DFT results

## niobium vanadium phosphide (NbVP) (P-62m, no. 189)
r²SCAN results
L*: 83
a* coordinate in CIELAB color space: -1
colour coordinate b*: 3
CIELAB chroma C*: 4

## double perovskite Ba2CaReO6 (Fm-3m, no. 225)
r²SCAN results
L*: 43
a* coordinate in CIELAB color space: 0.00
colour coordinate b*: -8
CIELAB chroma C*: 8